{"compound": "orthorhombic LuRh4Zn3", "space_group": "Cmmm, No. 65", "method": "GGA-PBE", "net spin moment [μB per atom]": 0.00}